Calculated properties

[PBEsol+DMFT] Al5 Co2 Sc1 (space group #139): electronic specific-heat coefficient γ = 11.960 mJ/(mol K²)